First-principles data

| crystal | symmetry | case | method | result | measured |
|---|---|---|---|---|---|
| LiBa2GaS4 | P21/m | electrons | r2SCAN + spin-orbit coupling | peak relaxation-time-normalized power factor at 900 K with S at least 100 μV K⁻¹ in absolute value 17 ×10¹⁰ W/(m K² s) | - |
| HgIr2S4 | Fd-3m, no. 227 | - | r2SCAN shifted to the HSE06 gap | 589 nm absorption coefficient due to k-conserving transitions 0.68 per μm; η_max of an ideal 0.5 μm thick solar cell (direct transitions only) 17.4 % | - |
| LiFeInF6 | P42nm | - | r2SCAN+U | Weiss temperature -1.1 K | - |
| CeRh3B2 | P6/mmm, no. 191 | - | r²SCAN | shear modulus 106 GPa; E-modulus 274 GPa; Poisson's coefficient ν 0.29; calculated density 9.78 g/cm³; bulk modulus −V(∂P/∂V) 220 GPa; A^U 0.52 | - |
| Ra2AmB6O12 | R-3, no. 148 | - | r²SCAN | total magnetic moment per atom 0.33 μ_B/atom | - |
| Cu3AsS4 | P-43m, no. 215 | - | r²SCAN | Pugh ratio (K/G) 2.58; longitudinal sound velocity 5.21 km s⁻¹; v_t 2.63 km s⁻¹; average sound velocity 2.95 km s⁻¹; θ_D 334 K; κ_min 0.84 W/(m·K) | Cu3AsS4 (phase not stated): longitudinal speed of sound = 5.5 km/s (298 K, ultrasound), transverse speed of sound = 3.3 km/s (298 K, ultrasound) |
| Ca6PdAu5 | Cmmm, no. 65 | - | r²SCAN | interband imaginary permittivity ε″ at 0.5 eV 10; interband imaginary permittivity ε″ at 0.75 eV 3.1; interband imaginary permittivity ε″ at 1 eV 2.7; interband imaginary permittivity ε″ at 1.25 eV 5.4; interband imaginary permittivity ε″ at 1.5 eV 9.2; interband imaginary permittivity ε″ at 2 eV 7.4 | - |
| NaCuGaF6 | P-31c, no. 163 | - | r²SCAN | NN Ga–F separation 1.90 angstrom; NN Cu–F separation 2.03 angstrom; NN Na–F separation 2.32 angstrom | - |